{"compound": "TiMgN2", "space_group": "R-3m", "method": "AFQMC on cohesion (with the RPA's size correction)", "AFQMC cohesive energy [eV atom⁻¹]": 5.50, "relative correlation contribution to the cohesive energy [%]": 50}